Within PBEsol, VNi2Si2 in P4/mbm, tetragonal is found to have a cell volume V of 114.4 Å³ and a number of atoms in the cell of 10.

Ba3RaTe4 in Pm-3m, cubic was studied in r2SCAN+rVV10, where its unit cell volume (8 atoms) equals 353.4 Å³.

CdAl2S4 in R-3m was studied in vdW-DF3-opt2, where its cell volume (hexagonal axes, 21 atoms) equals 451.0 Å³.

Lu in P63/mmc was studied in MACE-MPA-0 (machine-learned potential), where its volume of the conventional unit cell equals 58.11 Å³ and its number of atoms in the cell equals 2.

C18H24N2O4Pd in P-1 was studied in r2SCAN+rVV10, where its unit cell volume (Z = 1) equals 427.8 Å³ and its volume per atom equals 8.730 Å³.

RuPtP in F-43m, cubic was studied in optB88-vdW, where its unit cell volume equals 180.0 Å³ and its number of atoms in the cell equals 12.

FeNi12Rh5 in Cmmm, orthorhombic was studied in r2SCAN, where its cell volume V equals 421.2 Å³ and its number of formula units Z equals 2.

Cs2SrCaH6 in Fm-3m, cubic was studied in PET-MAD-S 1.6 (machine-learned potential), where its unit cell volume equals 846.4 Å³, its number of formula units Z equals 4 and its volume per atom equals 21.16 Å³.

SbI3Cl8 in P-1 was studied in PBE+D3(BJ), where its cell volume equals 380.6 Å³, its number of atoms in the cell equals 12 and its volume per atom equals 31.72 Å³.

Within PET-OMAD-S (machine-learned potential), Ge3Si2C in P3m1, trigonal is found to have a volume of the conventional unit cell (6 atoms) of 108.3 Å³.

Within r2SCAN, TaZrC2 in P-6m2 is found to have a unit cell volume (4 atoms) of 49.79 Å³ and a volume per atom of 12.45 Å³.

Within PBE+D3(BJ), defect chalcopyrite CdGa2Se4 in I-4 is found to have a unit cell volume (14 atoms) of 357.1 Å³.

C16H11IO in P1, triclinic was studied in rVV10, where its unit-cell volume equals 312.7 Å³ and its number of atoms in the cell equals 29.

Na2SiSeO6 in R3, rhombohedral was studied in r2SCAN, where its volume of the unit cell (hexagonal axes) equals 315.2 Å³ and its number of formula units Z equals 3.

Ta8V8Fe5Co3 in P422, tetragonal was studied in r2SCAN+rVV10, where its unit-cell volume (Z = 1) equals 334.2 Å³ and its volume per atom equals 13.92 Å³.

Pb2SSe in P4/mmm, tetragonal was studied in LDA, where its conventional cell volume equals 103.3 Å³ and its number of atoms in the cell equals 4.

Ba4XeF14 in I4/m, tetragonal was studied in HSE06, where its volume of the unit cell equals 589.8 Å³ and its number of formula units Z equals 2.

Ga4Al3N5P2 in Cm was studied in r2SCAN, where its cell volume V equals 371.5 Å³ and its number of atoms in the cell equals 28.

Within r2SCAN, AlTiNbO6 in P4_2nm, tetragonal is found to have a cell volume (18 atoms) of 185.6 Å³.

Sc4AgNi2Zn in R-3m, rhombohedral was studied in HSE06, where its cell volume (hexagonal axes) equals 423.1 Å³ and its number of formula units Z equals 3.

FeIr3 in Pm-3m, cubic was studied in r2SCAN, where its volume of the conventional unit cell (4 atoms) equals 55.12 Å³.

Au8SnSi in P-42m, tetragonal was studied in WC, where its unit-cell volume (10 atoms) equals 194.2 Å³.

wurtzite GaSb was studied in MACE-MPA-0 (machine-learned potential), where its volume of the unit cell equals 118.9 Å³, its number of formula units Z equals 2 and its volume per atom equals 29.72 Å³.

Within r2SCAN, MgHfO3 in Pnma, orthorhombic is found to have a cell volume V (Z = 4) of 225.4 Å³.

BeZnI2Br2 in C2, monoclinic was studied in SevenNet-l3i5+D3(BJ) (machine-learned potential), where its unit cell volume equals 372.7 Å³, its number of atoms in the cell equals 12 and its volume per atom equals 31.06 Å³.

Within r2SCAN+rVV10, YO(O2) in C2/m is found to have a cell volume (Z = 4) of 228.3 Å³ and a volume per atom of 14.27 Å³.

Within vdW-DF, La2LuSnN in P4/mmm, tetragonal is found to have a unit cell volume (5 atoms) of 131.4 Å³ and a volume per atom of 26.28 Å³.

Within r2SCAN+rVV10, Mg4ZnO5 in I4/m, tetragonal is found to have a volume of the unit cell of 186.2 Å³ and a number of atoms in the cell of 20.

Within PBEsol, TlInS in Cmcm, orthorhombic is found to have a unit cell volume of 320.8 Å³ and a number of atoms in the cell of 12.

Pb4Se3S in Pm-3m, cubic was studied in PBE, where its unit cell volume equals 237.6 Å³ and its number of formula units Z equals 1.

Within HSE06, langasite-type La3Ga5SnO14 is found to have a cell volume V (Z = 1) of 306.6 Å³ and a volume per atom of 13.33 Å³.

Sc2C in P-3m1, trigonal was studied in r2SCAN, where its cell volume equals 54.18 Å³ and its number of atoms in the cell equals 3.